Simulation summary

TiCuGe2 (space group #129) | DFT-r2SCAN | avg. Im ε_inter for λ from 800 to 2500 nm 31
RuIrGa2 (space group #123) | DFT-r2SCAN | avg. Im ε_inter for λ from 800 to 2500 nm 13
Au8ZnGe2 (space group #12) | DFT-r2SCAN | avg. Im ε_inter for λ from 800 to 2500 nm 65
Pt9AgZn2 (space group P4/mmm) | DFT-r2SCAN | avg. Im ε_inter for λ from 800 to 2500 nm 56
Rh3Si4 (space group #62) | DFT-r2SCAN | avg. Im ε_inter for λ from 800 to 2500 nm 8.2
MnFe6Ga (space group #187) | DFT-r2SCAN | avg. Im ε_inter for λ from 800 to 2500 nm 44
TaRhPt2 (space group #123) | DFT-r2SCAN | avg. Im ε_inter for λ from 800 to 2500 nm 32
Zr2Ti3S2 (space group #12) | DFT-r2SCAN | avg. Im ε_inter for λ from 800 to 2500 nm 43
La2Ni3CuGe4 (space group #115) | DFT-r2SCAN | avg. Im ε_inter for λ from 800 to 2500 nm 28
Rh4PdPt4 (space group #139) | DFT-r2SCAN | avg. Im ε_inter for λ from 800 to 2500 nm 82
IrPdPt (space group #12) | DFT-r2SCAN | avg. Im ε_inter for λ from 800 to 2500 nm 101
MgPt3Ga3 (space group R-3) | DFT-r2SCAN | avg. Im ε_inter for λ from 800 to 2500 nm 34
Sr3Sn2N2 (space group #11) | r2SCAN+rVV10 | avg. Im ε_inter for λ from 800 to 2500 nm 2.1
ThAgSn (space group #194) | DFT-r2SCAN | avg. Im ε_inter for λ from 800 to 2500 nm 30
Sc4RuIn3 (space group #123) | DFT-r2SCAN | avg. Im ε_inter for λ from 800 to 2500 nm 29
Ti4Sn2N (space group #139) | DFT-r2SCAN | avg. Im ε_inter for λ from 800 to 2500 nm 33
CuGaAl (space group #131) | DFT-r2SCAN | avg. Im ε_inter for λ from 800 to 2500 nm 18
MgPdCuIn (space group F-43m) | DFT-r2SCAN | avg. Im ε_inter for λ from 800 to 2500 nm 5.5
Fe2CoInN (space group #123) | DFT-r2SCAN | avg. Im ε_inter for λ from 800 to 2500 nm 27
MnRu3 (space group P63/mmc) | DFT-r2SCAN | avg. Im ε_inter for λ from 800 to 2500 nm 54
La3Cu2Ga4 (space group #12) | DFT-r2SCAN | avg. Im ε_inter for λ from 800 to 2500 nm 34
Ba2CaAl2Ge2 (space group Immm) | DFT-r2SCAN | avg. Im ε_inter for λ from 800 to 2500 nm 11
Pt3Au5 (space group #10) | DFT-r2SCAN | avg. Im ε_inter for λ from 800 to 2500 nm 32
La2Ir2In (space group #71) | DFT-r2SCAN | avg. Im ε_inter for λ from 800 to 2500 nm 33